Computed values

[M06-SX] Hg2SeTe (C2) (remark: doubtful: it includes the strain energy of another functional's geometry): ΔE relative to the I-42m configuration = 1.138 meV/atom